First-principles data

Cs2CoF6 (Fm-3m), (111) surface, ending in Cs over 3 F, from the bulk band edges by HSE06 -> surface electron affinity (EA) 4.86 eV
(010) Sr2Sc2O5 surface (C2/m), 6.2 Å thick by BLYP -> surface electron affinity (EA) 0.32 eV
(110) BaMn2Si2O7 surface (C2/c), O termination above O and O, from the bulk band edges by r²SCAN+U -> surface electron affinity (EA) 2.25 eV
(20-1) FeMo2S4 surface (C2/c), half a plane of S termination above half a plane of S, Fe, Fe, Mo, Mo, 2 S, half a plane of S, 2 S, 2 S, Mo, Mo, Fe, Fe, Mo, Mo, 2 S, 2 S and 2 S, from the bulk band edges by r2SCAN -> surface electron affinity (EA) 4.50 eV
(010) CsC surface (Pnma), 7.4 Å thick by r2SCAN (remark: doubtful: the cells may differ in a second way, such as a distortion that only some of them made, so their differences needn't come from the stated change) -> surface electron affinity (EA) 0.49 eV
(001) AgMg2InS4 surface (I-42m), half a plane of Mg termination above 2 S, from the bulk band edges by r2SCAN -> surface electron affinity (EA) 3.48 eV
(102) chalcostibite CuSbS2 surface, S termination above 2 Cu, from the bulk band edges by HSE06 -> surface electron affinity (EA) 3.83 eV [measured: CuSbS2 (Pnma): surface electron affinity 3.43 eV (XPS)]
(010) SnZnO2 surface (Pm), 11.9 Å thick by r2SCAN -> surface electron affinity (EA) 3.17 eV
(0001) CaFe2Sb2(PO4)6 surface (R-3), Fe termination above 3 O, from the bulk band edges by HSE06 -> surface electron affinity (EA) 4.88 eV
Ca2ZrO4 (Pbam), (111) surface, ending in 2 O over CaO, from the bulk band edges by HSE06 -> surface electron affinity (EA) 0.53 eV
(111) Pb2MgTeO6 surface (Fm-3m), half a plane of Mg termination above PbO3, from the bulk band edges by r2SCAN -> surface electron affinity (EA) 2.09 eV
(001) Sc2S3 surface (Fddd), ScS2 termination above Sc2S2, from the bulk band edges by r2SCAN -> surface electron affinity (EA) 4.16 eV
(001) Cu3GaAl2Se6 surface (C2), CuGaSe2 termination above CuAlSe2 and CuAlSe2, from the bulk band edges by HSE06 -> surface electron affinity (EA) 3.85 eV
RhNbO4, slab model of the (001) surface, thickness ≈ 13 Å, indices referred to the ordered cell by TM -> electron affinity (EA) 5.47 eV
(112) MgCdS2 surface (P-4m2), MgCdS2 termination above MgCdS2, from the bulk band edges by HSE06 -> surface electron affinity (EA) 3.77 eV
LiErO2 (I41/amd), (103) surface, ending in Li over O and O, from the bulk band edges by HSE06 (remark: 4f levels left out) -> surface electron affinity (EA) 0.30 eV
(102) CaSiP2 surface (P41212), 2 Ca (out of Ca3Si) termination above Si (out of Ca3Si) and P, from the bulk band edges by r2SCAN -> surface electron affinity (EA) 3.33 eV
(11-20) BaIrSbO6 surface (P312), 5.3 Å thick by GAM -> surface electron affinity (EA) 4.54 eV
Al5PAsSb3 (Imm2), (010) surface, 8.4 Å film by r²SCAN+D3(BJ) -> surface electron affinity (EA) 4.15 eV
(001) PdTeI surface (P42/mmc), 11.2 Å thick by r2SCAN -> surface electron affinity (EA) 5.48 eV
(10-10) BaGa(BO3)F2 surface (P63/m), half a plane of Ba termination above O, from the bulk band edges by HSE06 -> surface electron affinity (EA) 0.07 eV
(010) YB3O6 surface (Ibam), B termination above O, from the bulk band edges by HSE06 -> surface electron affinity (EA) 1.64 eV
(110) TiFeRhAl surface (F-43m), TiFeRhAl termination above TiFeRhAl, from the bulk band edges by HSE06 -> surface electron affinity (EA) 3.33 eV
LiBa2Fe2N3 (C2/c), (110) surface, ending in N over Fe, from the bulk band edges by r2SCAN -> surface electron affinity (EA) 1.38 eV
Bi2O2ClBr, isolated sheet, in-plane strain: -2%, biaxial by r2SCAN -> electron affinity (EA) 4.38 eV
Sr3CoRuO6 (C2/c), (110) surface, ending in O over Co, from the bulk band edges by r²SCAN+U -> surface electron affinity (EA) 2.49 eV
(010) SrFeF5 surface (P21/c), half a plane of F termination above F, from the bulk band edges by r²SCAN+U -> surface electron affinity (EA) 4.71 eV
(001) LiInNb3Cl9 surface (P-1), In termination above Cl, from the bulk band edges by HSE06 -> surface electron affinity (EA) 3.79 eV
(100) Cu3Sn(PO4)4 surface (Pm), 3 O termination above O, from the bulk band edges by HSE06 -> surface electron affinity (EA) 7.24 eV
(311) AlCr5Se8 surface (F-43m), Cr (out of 3 Cr) termination above 2 Se (out of 3 Se) and Cr, from the bulk band edges by r2SCAN -> surface electron affinity (EA) 4.07 eV
(132) MgHg2Se3 surface (Imm2), MgHg2Se3 termination above MgHg2Se3, from the bulk band edges by r²SCAN+rVV10 -> surface electron affinity (EA) 5.29 eV
(0001) Ba3ZnO4 surface (R-3c), half a plane of O termination above Ba3ZnO3, from the bulk band edges by HSE06 -> surface electron affinity (EA) 0.14 eV